Compound	Symmetry	Theory	Formation enthalpy [eV per atom]
Er6Zn23Ge	Fm-3m	r2SCAN	-0.4